DFT results

WNi4Pt (F-43m) by r2SCAN meta-GGA => g(E$_{F}$) 0.72 per eV per atom
Ba$_{2}$As$_{2}$O$_{7}$ (Pnma) by HSE06 hybrid DFT => cell volume per atom 18.1 Å3/atom
Sr$_{2}$ZnAsP (P2$_{1}$/m) by r²SCAN+rVV10 => Zn 3d orbital occupancy per atom 10, centre of gravity of the occupied Zn 3d states with respect to the top of the valence band -7.38 eV, As 4s orbital occupancy per atom 1.8, centre of gravity of the occupied As 4s states with respect to the top of the valence band -10.53 eV, As 4p orbital occupancy per atom 4.8, centre of gravity of the occupied As 4p states with respect to the top of the valence band -2.14 eV
Zr$_{0.5}$Ti$_{0.5}$Si (Pnma), random solid solution by r2SCAN meta-GGA => energy of mixing 36.7 meV per atom, interaction parameter Ω 0.294 eV per shared site, ρ$_{calc}$ 4.98 g/cm^3, volume in excess of the Vegard's law prediction 0.8 %
KBi3O4I2 (Amm2) by r2SCAN meta-GGA => mean Bader effective charge Q$_{B}$ of K 0.83 e, mean Bader effective charge Q$_{B}$ of Bi 1.83 e, mean Bader effective charge Q$_{B}$ of O -1.24 e, mean Bader effective charge Q$_{B}$ of I -0.68 e
rhombohedral RbK₂LaCl₆ (R3) by r²SCAN+rVV10 => m*$_{DOS}$ (electrons) 39 mₑ, 300 K effective density of conduction-band states N$_{C}$ 6.2e+21 cm^-3, energy separation between the two lowest conduction bands 0.07 eV, m$_{h}$ 42 mₑ, m*$_{DOS}$,h 30 mₑ, effective valence band density of states (300 K) 4.1e+21 cm^-3
Y2ZrN3 (Immm) by r2SCAN meta-GGA => enthalpy of formation -1.96 eV per atom
C$_{9}$H$_{5}$F$_{3}$MoO$_{3}$ (P1), at a pressure of 4 GPa by DFT-LDA (remark: doubtful) => effective mass of electrons 7.24 mₑ
Hf$_{3}$FeAl$_{12}$ (P4/mmm) by r2SCAN meta-GGA => g(E$_{F}$) 0.32 per eV per atom
CdZn$_{3}$S$_{3}$Te (P3m1), copper replacing cadmium (next to 1 S and 3 Te), 1 in every 6 substituted by HSE06 hybrid DFT (remark: doubtful: it includes the strain energy of another functional's geometry) => substitution energy -0.14 eV
Tl$_{2}$CuF$_{8}$ (C2/m) by r²SCAN shifted to the HSE06 gap => static refractive index n(0) 1.71, clamped-ion dielectric permittivity ε(∞) 2.91, refractive index n (λ = 589 nm) 1.75, static electronic birefringence 0.063, double refraction for 589 nm light 0.082, absorption threshold for vertical transitions at α = 1 μm⁻¹ 2.97 eV
Cs$_{2}$O$_{2}$ (Immm) by r²SCAN+rVV10 => effective mass of electrons 0.60 mₑ
trigonal CaCePd₂P₂ (P3̄m1) by r2SCAN meta-GGA => enthalpy of formation -1.27 eV per atom
AlZrHfO$_{x}$ glass (Al:Zr:Hf = 44:34:22) by r2SCAN meta-GGA (remark: a learned potential made the glass) => total dielectric constant (electronic + ionic) 16.104
LaMnInTe$_{3}$ (Cmcm) by r²SCAN+rVV10 shifted to the HSE06 gap => computed offset of the absorption onset above the band gap 0.27 eV, absorption threshold for vertical transitions at α = 10 μm⁻¹ 2.23 eV, direct absorption coefficient at 589 nm 4.5 per μm, ideal PCE at 0.5 μm absorber thickness (direct transitions only) 22.9 %
NaCl-type TmAs by BEEF-vdW => average DOS within approximately ±0.2 eV of the Fermi level 3.193 states/eV per atom, mean Fermi velocity ⟨v$_{F}$⟩ 1.228 10⁵ m/s, spin polarization near E$_{F}$ -82.78 %, highest spin magnetic moment among all atomic sites 1.496 μ_B
zircon-type ErPO$_{4}$ by r²SCAN shifted to the HSE06 gap => ordinary refractive index at 589 nm 1.72, index of refraction along c at a wavelength of 589 nm 1.79 [measured: refractive index = 1.676 (at 589 nm, in the basal plane), refractive index = 1.852 (at 589 nm, along c)]
PbTi$_{3}$O$_{7}$ (P2$_{1}$/m), oxygen vacancy, 2e position (0.83, 0.25, 0.94), grown under conditions most conducive to this defect by r²SCAN with HSE06 band edges (remark: further charges may be stable) => formation energy (charge +2, Fermi level at VBM) -3.31 eV, formation energy (charge +1, Fermi level at VBM) -0.72 eV, formation energy (charge 0, Fermi level at VBM) 1.78 eV
ZrNb$_{2}$B$_{4}$ (Immm) by r2SCAN meta-GGA => bulk modulus B$_{0}$ 262 GPa
ScZr$_{5}$ (Amm2) by r2SCAN meta-GGA => plasma energy ħω_p 2.96 eV, RMS Fermi velocity 3.33 ×10⁵ m/s, interconnect figure of merit ρλ 20.5 ×10⁻¹⁶ Ω m², smallest principal plasma frequency 2.64 eV, maximum Drude plasma frequency 3.42 eV, resistivity × MFP along the best axis 16.9 ×10⁻¹⁶ Ω m²
Ca$_{2}$CdIBr$_{5}$ (Cm), uniaxial strain ε = -1.2% along [010] by r²SCAN+D3(BJ) => longest Cd bond length in the first coordination shell 2.942 Å, strain averaged over the two transverse directions 0.326 %
SrHfWO$_{6}$ (P$\bar{3}$1c) by HSE06 hybrid DFT => computed electronic band gap 5.03 eV
DyTa7O19 (P-6c2) by r2SCAN meta-GGA => ab-plane effective electron mass 6.7 mₑ, electron effective mass along c 1.4 mₑ
SrSnO$_{3}$/PbTiO$_{3}$, pseudomorphic on PbTiO$_{3}$(001) by a dielectric-dependent hybrid with spin–orbit coupling => barrier height for holes going from SrSnO$_{3}$ to PbTiO$_{3}$ -1.858 eV, computed bandgap of SrSnO$_{3}$ 4.632 eV, computed bandgap of PbTiO$_{3}$ 2.467 eV
PrNi (Cmcm) by BEEF-vdW => enthalpy of formation -0.33 eV per atom [measured: formation enthalpy = -56.2 kJ/mol (CrB type)]
SrHOCl (P6$_{3}$mc) by r²SCAN+D4 (remark: doubtful: it includes the strain energy of another functional's geometry) => enthalpy of formation -2.39 eV per atom
Pa$_{4}$N$_{5}$Te$_{3}$ (001) (I4/mmm) by r2SCAN meta-GGA => surface energy γ 0.07 J/m^2
GeF$_{3}$ (R$\bar{3}$) by r2SCAN meta-GGA => bulk modulus B$_{0}$ 21 GPa
kesterite Cu$_{2}$ZnSnSe$_{4}$ (I$\bar{4}$), self-trapped hole (STH) by r2SCAN meta-GGA (remark: no self-trapped carrier was found) => trapping energy E$_{trap}$ 0.00 eV
Sr3B2Se6 (C2/c) by r²SCAN+rVV10 => effective hole mass m$_{h}$ parallel to [10$\bar{1}$] 0.71 mₑ, hole effective mass along [010] 1.1 mₑ, m*$_{h}$ (25° off [101]) 33 mₑ
Sr2Ca6IrAg (Fm-3m) by r2SCAN meta-GGA => average volume of strontium atoms by Bader partitioning 41.6 Å^3, average volume of calcium atoms by Bader partitioning 24.4 Å^3, average volume of iridium atoms by Bader partitioning 87.0 Å^3, average volume of silver atoms by Bader partitioning 73.0 Å^3
BaAu$_{4}$Ga (C2/m) by r2SCAN meta-GGA => Ba 5p orbital occupancy per atom 6.0, occupied Ba 5p band centre relative to E$_{F}$ -13.67 eV, Au 5d orbital occupancy per atom 9.7, occupied Au 5d band centre relative to E$_{F}$ -4.48 eV, Ga 4s orbital occupancy per atom 1.5, occupied Ga 4s band centre relative to E$_{F}$ -6.36 eV